Simulation summary

We ran r²SCAN on YLaNa<sub>2</sub>F<sub>8</sub> (space group I-4m2, No. 119) and found that its energy separation between the two highest valence bands is 0.10 eV.
We ran HSE06 on ReCd<sub>16</sub>Si<sub>15</sub>N<sub>32</sub> (space group P1, No. 1) and found that its computed E<sub>g</sub> is 0.00 eV.
We ran r²SCAN + SOC on free holes in BeCd<sub>4</sub>S<sub>5</sub> (space group I-4, No. 82) and found that its (PF/τ)_max (300 K) is 17 ×10¹⁰ W/(m K² s), its (PF/τ)_max (600 K) is 42 ×10¹⁰ W/(m K² s) and its (PF/τ)_max (900 K) is 59 ×10¹⁰ W/(m K² s).
When AgNiY (space group Cmcm, No. 63) is calculated with r²SCAN, the computed E<sub>g</sub> is 0.00 eV.
When Sn on Bi's site in YBiO3 (space group R3c) is calculated with r²SCAN with HSE06 band edges, the trap level E<sub>t</sub> − E<sub>v</sub> (1+/1−) is 2.51 eV and the trap depth E<sub>c</sub> − E<sub>t</sub> (1+/1−) is 1.79 eV.
When YSiSe<sub>3</sub> (space group P2<sub>1</sub>/c, No. 14) is calculated with r²SCAN (remark: has imaginary modes), the maximum phonon frequency is 560 cm⁻¹.
When ZnSr<sub>2</sub>O<sub>3</sub> (space group C2/c, No. 15) is calculated with r²SCAN, the maximum phonon frequency is 668 cm⁻¹, the highest zone-centre LO frequency is 668 cm⁻¹, the first moment of the normalized phonon density of states is 254 cm⁻¹, the first-moment Debye temperature is 488 K, the width of the largest phonon bandgap is 67 cm⁻¹ and the zero-point energy is 47.3 meV per atom.
We ran r²SCAN+rVV10 with HSE06 band edges on rock-salt NaI(100)/hexagonal MgTe(10-10) and found that its valence band discontinuity ΔE<sub>v</sub> (positive if higher in the film) is -0.969 eV and its conduction band discontinuity ΔE<sub>c</sub> (positive if higher in the film) is 0.387 eV.
When PbSnS<sub>4</sub> (space group P2<sub>1</sub>/c, No. 14) is calculated with LDA (remark: doubtful: it includes the strain energy of another functional's geometry), the ΔH<sub>mix</sub> relative to PbS<sub>2</sub> (Pa-3) and SnS<sub>2</sub> (Pa-3) is -1.302 meV per atom.
We ran r²SCAN + SOC on electrons as charge carriers in Bi<sub>4</sub>Ba<sub>7</sub>O (space group C2/m, No. 12) (remark: The undoped crystal's own electrons and holes change the coefficient by 10 μV/K or more up to 10¹⁸ per cm³ at 900 K, and the second set's often at heavier doping and lower temperature too. Those values hang on the gap, and on giving electrons and holes the same relaxation time. r2SCAN usually makes a gap too narrow. HSE06 gives these bands a gap of 1.09 eV) and found that its (PF/τ)_max (300 K) is 11 ×10¹⁰ W/(m K² s), its (PF/τ)_max (600 K) is 18 ×10¹⁰ W/(m K² s) and its (PF/τ)_max (900 K) is 21 ×10¹⁰ W/(m K² s).
We ran r²SCAN on ZnRh<sub>4</sub>Ca<sub>2</sub>Ge<sub>3</sub> (space group P-4m2, No. 115) and found that its mean atoms-in-molecules (AIM) basin volume for Ca is 13.3 Å^3, its mean atoms-in-molecules (AIM) basin volume for Rh is 21.2 Å^3, its mean atoms-in-molecules (AIM) basin volume for Zn is 14.0 Å^3 and its mean atoms-in-molecules (AIM) basin volume for Ge is 17.2 Å^3.
When V<sub>7</sub>O<sub>13</sub> (space group P-1, No. 2) is calculated with r²SCAN+U, the shortest V–O bond length is 1.70 Å.
When GaAg<sub>6</sub>Mg (space group P-1, No. 2) is calculated with r²SCAN, the ρ × λ (worst axis) is 12.5 ×10⁻¹⁶ Ω m².
We ran r²SCAN on beta-Lu<sub>2</sub>Si<sub>2</sub>O<sub>7</sub> and found that its B/G is 2.27, its speed of sound (longitudinal) is 6.38 km/s, its shear sound velocity is 3.36 km/s, its mean sound speed is 3.76 km/s, its Debye characteristic temperature is 482 K and its κ<sub>L</sub>,min is 1.4 W/m·K.
When Ti8P2Sb5As (space group Fmm2) is calculated with LDA, the computed E<sub>g</sub> is 0.00 eV.
We ran r²SCAN on NiMgCaH<sub>4</sub> (space group P2<sub>1</sub>3, No. 198) (remark: signs depend on the cell's orientation) and found that its electro-optical coefficient r41 is -6.40 pm/V.